First-principles data

ZnNiY₂Si₂ (Pmm2) by DFT (r2SCAN) => shear modulus 61 GPa, Young's modulus 152 GPa
InPtGe (P4/nmm) by DFT (r2SCAN) => shear modulus 29.0 GPa, Young's modulus 80.2 GPa, Poisson ratio 0.38, density 10.6 g/cm³, hydrostatic bulk modulus 116 GPa, universal anisotropy index 0.06
RuNi₈S₈ (Fm3̄m) by DFT (r2SCAN) => shear modulus 64.1 GPa, Young's modulus 167 GPa, Poisson ratio 0.30, density 5.59 g/cm³, hydrostatic bulk modulus 138 GPa, universal anisotropy index 0.11
Ti4NbGe3 (I4/mcm) by DFT (r2SCAN) => shear modulus 74.1 GPa, Young's modulus 191 GPa, Poisson ratio 0.28, density 6.47 g/cm³, hydrostatic bulk modulus 146 GPa, universal anisotropy index 0.87
ordered Ta₀.₇₅Nb₀.₂₅Cr₂ (P3m1) by DFT (r2SCAN) => shear modulus 84.6 GPa, Young's modulus 229 GPa, Poisson ratio 0.35, density 10.6 g/cm³, hydrostatic bulk modulus 255 GPa, universal anisotropy index 0.13
RbUN2F (P4/mmm) by DFT (r2SCAN) => shear modulus 68 GPa, Young's modulus 170 GPa
Ni₄EuB (P6/mmm) by DFT (r2SCAN) => shear modulus 70.3 GPa, Young's modulus 182 GPa, Poisson ratio 0.30, density 8.79 g/cm³, hydrostatic bulk modulus 150 GPa, universal anisotropy index 0.04
BaAu3Cd2 (Pnma) by DFT (r2SCAN) => shear modulus 15 GPa, Young's modulus 42 GPa
RhNb₅Ta₆ (Immm) by DFT (r2SCAN) => shear modulus 56.4 GPa, Young's modulus 155 GPa, Poisson ratio 0.37, density 13 g/cm³, hydrostatic bulk modulus 199 GPa, universal anisotropy index 0.16
Y2MoO5 (Pnma) by r2SCAN+U => shear modulus 110 GPa, Young's modulus 279 GPa, Poisson ratio 0.27, density 6.46 g/cm³, hydrostatic bulk modulus 197 GPa, universal anisotropy index 0.09
Hf3NiAl2C (Fd-3m) by DFT (r2SCAN) => shear modulus 119 GPa, Young's modulus 288 GPa, Poisson ratio 0.21, density 10.2 g/cm³, hydrostatic bulk modulus 166 GPa, universal anisotropy index 0.01
Cs₃AsSe₃ (P2₁3) by r2SCAN+rVV10 => shear modulus 5 GPa, Young's modulus 13 GPa
SrAuZn2Ga (I4mm) by DFT (r2SCAN) => shear modulus 23.6 GPa, Young's modulus 63.3 GPa, Poisson ratio 0.34, density 7.78 g/cm³, hydrostatic bulk modulus 67.7 GPa, universal anisotropy index 1.1
AlPtLa (Pnma) by DFT (r2SCAN) => shear modulus 29 GPa, Young's modulus 80 GPa
NaRu2O4 (Pnma) by DFT (r2SCAN) => shear modulus 70.3 GPa, Young's modulus 186 GPa, Poisson ratio 0.32, density 6.46 g/cm³, hydrostatic bulk modulus 173 GPa, universal anisotropy index 0.11
Cu₂NaO₂ (Pnma) by DFT (r2SCAN) => shear modulus 36 GPa, Young's modulus 93 GPa